{"formula": "BaCuRuO5", "sg": "C2/c", "xc": "r2SCAN+U", "E_hull [meV atom⁻¹]": 120, "N(E_F) [per eV per atom]": 0.32, "band value of the electronic specific heat coefficient [mJ/(mol K²)]": 5.92, "density [g cm⁻³]": 5.91}
{"formula": "BaO6", "sg": "C2/c", "xc": "r²SCAN", "C_V at 50 K [J/(mol K)]": 54.6, "C_V at 100 K [J/(mol K)]": 101.5, "C_V at 200 K [J/(mol K)]": 133.0, "C_V at 298 K [J/(mol K)]": 143.5, "C_V at 600 K [J/(mol K)]": 159.6, "C_V at 1000 K [J/(mol K)]": 168.0}
{"formula": "InNi4Sr", "sg": "F-43m", "xc": "r²SCAN", "E_hull [meV atom⁻¹]": 167, "cohesive energy (E_coh) [eV/atom]": 3.82, "N(E_F) [per eV per atom]": 0.51, "band value of the electronic specific heat coefficient [mJ/(mol K²)]": 7.20, "density [g cm⁻³]": 8.02}
{"formula": "HfNbO6Sr2", "sg": "P4/mmm", "xc": "PBEsol+DMFT", "Sommerfeld constant [mJ/(mol K²)]": 11.35}